When HgZnS2 (Pmc21) is calculated with r2SCAN (remark: signs depend on the cell's orientation), the second-order nonlinear coefficient d33 is 38.4 pm/V, the second-order nonlinear coefficient d32 is -21.0 pm/V and the second-order nonlinear coefficient d31 is -13.4 pm/V.